Simulation summary

formula; symmetry; case; theory; result
tetragonal hafnium niobium silicide (Hf2NbSi2); P4/mbm; (210) surface; r²SCAN; work function Φ 4.11 eV
monoclinic CoO10P2Ti2; P21/c; -; HSE; "electronic dielectric constant 3.66; refractive index 1.91; optical anisotropy Δn 0.161; reflectivity below the band gap 0.098; electronic polarizability 19.5 Å³ per formula unit"
alpha-SSn; -; -; an optimally tuned hybrid (PBE-based, with a spin-orbit correction); theoretical lowest direct band gap minus fundamental band gap from the optimally tuned hybrid 0.26 eV
tetragonal GeS2; P42/nmc; H(i) center, defect formation energy minimized over growth conditions; r2SCAN+rVV10 with HSE06 band edges; "defect formation energy at the valence band maximum (q = +1) -0.03 eV; defect formation energy at the valence band maximum (q = -1) 3.48 eV"